Computed values

BeZnSnGeP4 [Ama2] by HSE06 -> unit cell volume (32 atoms) 638.4 Å³, volume per atom 19.95 Å³
Ta2HfC3 [I4/mmm, no. 139] by PBEsol -> volume of the conventional unit cell (12 atoms) 135.9 Å³
SnK2Te5 [I4/mcm, no. 140] by HSEsol -> cell volume V (32 atoms) 1084 Å³
TiHfSi2O8 [Pm, no. 6] by PET-MAD-S 1.6 (machine-learned potential) -> cell volume (12 atoms) 114.9 Å³